When GaInBaF6 [P3m1] is calculated with r2SCAN, the static permittivity is 25.8. We ran PBEsol on GaInAs2O8 [C2] and found that its static permittivity is 6.1. When RuMgLaSrO6 [Pc] is calculated with r2SCAN and HSE06, the static permittivity is 21.5. We ran r2SCAN on Ca3PbS4 [P4/mmm] and found that its static permittivity is 21.4. When Ba4Nb2WO12 [R3m] is calculated with r2SCANh, the static permittivity is 140.8. We ran r2SCAN on Ca4SiN4 [P21/c] and found that its static permittivity is 15.0. We ran r2SCAN on AgGaGeO4 [I-4] and found that its static permittivity is 7.3. We ran r2SCAN+D3(BJ)-ATM on NaGeCl3 [R3c] (+2.25% biaxial strain in the (0001) plane) and found that its static permittivity is 5.1. When PdK2Se2 [Immm] is calculated with r2SCAN, the static permittivity is 9.4. When ZnCs2F4 [I4/mmm] (on the lattice of Fr2ZnF4) is calculated with r2SCAN, the static permittivity is 9.5. We ran PBEsol+U on infinite-layer CuCaO2 and found that its static permittivity is 18.1. We ran r2SCAN on KTaF6 [Fm-3m] (on the lattice of TlTaF6) and found that its static permittivity is 4.2. We ran r2SCAN on Pd3K2S4 [Fddd] and found that its static permittivity is 11.1. We ran r2SCAN and r2SCAN+rVV10 on 2H-moly disulfide and found that its static permittivity is 11.8. In experiments on MoS2 (P63/mmc), the static permittivity is 15.4 (2H, in the basal plane, infrared reflectivity). We ran r2SCAN on Zr3Sr5F22 [P21212] and found that its static permittivity is 10.4. We ran PBEsol on CsBe4P3 [P4/mmm] (+2% uniaxial strain along [100], other dimensions held) (remark: doubtful) and found that its static permittivity is 16.5.